DFT results

Crystal & Symmetry & Functional & Remark & Result \\
\hline
(110) Mo3Si4 surface & I4/mmm & r²SCAN & - & E_surf 2.18 J/m2 \\
ThOSe & P4/nmm & r2SCAN+SOC & The undoped crystal's own electrons and holes change the coefficient by 10 μV/K or more up to 10¹⁸ per cm³ at 900 K, and the second set's often at heavier doping and lower temperature too. Those values hang on the gap, and on giving electrons and holes the same relaxation time. r2SCAN usually makes a gap too narrow. HSE06 gives these bands a gap of 1.36 eV & Seebeck coefficient S of the undoped material at 600 K -60 μV K⁻¹; Seebeck coefficient S of the undoped material at 900 K -72 μV K⁻¹ \\